Computed values

| Compound | Method | Work of separation [J/m2] | Shortest interatomic distance across the interface [angstrom] | Work function difference (film minus the substrate) [eV] |
|---|---|---|---|---|
| SrPd2(111)/CoSi2(111) junction | r2SCAN+rVV10 | 2.26 | 2.26 | -2.38 |